Calculations on Rb2LaReN4 (space group #82) with r2SCAN yield an electron density of states mass of 0.73 m_e, an effective density of conduction states at 300 K of 1.6e+19 per cm³, a distance to the next conduction band of 0.84 eV, a hole mass of 2.7 m_e, a hole density of states mass of 10 m_e and an effective density of valence states at 300 K of 7.9e+20 per cm³. With HSE06, we obtain for the point defect La_Ca in aragonite (CaCO3) a transition level above valence band (+1/-1) of 4.33 eV and a transition level below conduction band (+1/-1) of 1.89 eV. Calculations on Ca2PbWO6 (space group C2/m) with PBEsol yield a bulk modulus of 110 GPa. Calculations on Ta18W12TlIn5 (space group #25) with r2SCAN yield a volume of 18.7 Å³/atom. With r2SCAN with HSE06 band edges, we obtain for the point defect Vac_Li in Li5La5Si4N12 (space group #117) (site 8i at 0.12 0.29 0.14, in the growth that favours it most) (remark: further charges may be stable) a formation energy with Fermi level at valence band top (charge 0) of 1.96 eV and a formation energy with Fermi level at valence band top (charge -1) of 2.52 eV. With r2SCAN, we obtain for Co60Fe29Nb11 metallic glass (remark: a learned potential made the glass; some cells are partly ordered) a harmonic heat capacity (100 K) of 0.224 J/(g K), a harmonic heat capacity (150 K) of 0.301 J/(g K), a harmonic heat capacity (200 K) of 0.339 J/(g K), a harmonic heat capacity (250 K) of 0.360 J/(g K), a harmonic heat capacity (300 K) of 0.372 J/(g K) and a harmonic heat capacity (400 K) of 0.385 J/(g K). With r2SCAN, we obtain for Li_Al-Li_Al in wurtzite AlN (space group #186) (remark: Li_Al–Li_Al can rearrange into a lower defect) a binding energy (positive if they attract) (Li_Al(-1) + Li_Al(0) → Li_Al–Li_Al(-1)) of 0.30 eV, a binding energy (positive if they attract) (Li_Al(-1) + Li_Al(-1) → Li_Al–Li_Al(-2)) of -0.26 eV and a binding energy (positive if they attract) (Li_Al(-2) + Li_Al(-1) → Li_Al–Li_Al(-3)) of -0.62 eV. Calculations on YMnGa (space group #74) with r2SCAN yield a magnetic moment of 0.00 μB/atom.